[DFT-r2SCAN] YRhCu (space group Cmcm): D(EF) = 0.44 per eV per atom
[DFT-r2SCAN] CrCoNi14 (space group Amm2): D(EF) = 1.13 per eV per atom
[r2SCAN+rVV10] MnTiTe4 (space group P2/m): D(EF) = 0.43 per eV per atom
[DFT-r2SCAN] LaIrSi2 (space group R-3m): D(EF) = 0.37 per eV per atom
[DFT-r2SCAN] MnPt5 (space group P4/mmm): D(EF) = 1.13 per eV per atom
[DFT-r2SCAN] Ru5RhAl6 (space group Cmmm): D(EF) = 0.68 per eV per atom
[DFT-r2SCAN] LaPd3Ga2 (space group P6/mmm): D(EF) = 0.46 per eV per atom
[DFT-r2SCAN] YRhAs (space group P-62m): D(EF) = 0.65 per eV per atom
[DFT-r2SCAN] RhPd2Pt (space group P4/mmm): D(EF) = 1.10 per eV per atom
[DFT-r2SCAN] Cu2PdSi (space group Cmcm): D(EF) = 0.26 per eV per atom
[DFT-r2SCAN] La3Rh4Si4 (space group I-43m): D(EF) = 0.89 per eV per atom
[DFT-r2SCAN] Sc8Sn2Te (space group C2/m): D(EF) = 0.64 per eV per atom
[DFT-r2SCAN] Sr3RhAu (space group P21/c): D(EF) = 0.40 per eV per atom
[DFT-r2SCAN] MgZr2Pt9 (space group P4/mmm): D(EF) = 0.54 per eV per atom
[DFT-r2SCAN] Mg4Pd2Sn3 (space group C2/m): D(EF) = 0.35 per eV per atom
[r2SCAN+U+rVV10] K2Cu2Cl5 (space group Ima2): D(EF) = 0.29 per eV per atom
[DFT-r2SCAN] BaAu3Ge (space group P4/nmm): D(EF) = 0.49 per eV per atom
[DFT-r2SCAN] PrCrB4 (space group Pbam): D(EF) = 0.057 per eV per atom
[r2SCAN+rVV10] IrVTe4 (space group Cm): D(EF) = 0.49 per eV per atom
[r2SCAN+U+rVV10] KCaMnBr6 (space group P-31c): D(EF) = 1.04 per eV per atom
[DFT-r2SCAN] La6Co3In (space group P21/m): D(EF) = 0.73 per eV per atom
[DFT-r2SCAN] Yb2In (space group Pnma): D(EF) = 1.49 per eV per atom
[DFT-r2SCAN] Cr3Se2S2 (space group C2/m): D(EF) = 0.28 per eV per atom
[DFT-r2SCAN] MnCo2ZnN (space group P4/mmm): D(EF) = 0.53 per eV per atom
[DFT-r2SCAN] Zr3Tc2Al (space group P4/mmm): D(EF) = 0.45 per eV per atom
[DFT-r2SCAN] Sc2Ag12Al7 (space group P-3): D(EF) = 0.35 per eV per atom
[DFT-r2SCAN] MnAg4Au3 (space group C2/m): D(EF) = 0.35 per eV per atom
[r2SCAN+rVV10] Cs2CuCrSe4 (space group Fddd): D(EF) = 0.51 per eV per atom
[DFT-r2SCAN] CoIr (space group C2/m): D(EF) = 1.01 per eV per atom
[DFT-r2SCAN] YScAu2Ga2 (space group P-3m1): D(EF) = 0.33 per eV per atom
[DFT-r2SCAN] Zr3Co2Al5 (space group P4/mbm): D(EF) = 0.46 per eV per atom
[DFT-r2SCAN] Pt5In (space group C2/m): D(EF) = 0.96 per eV per atom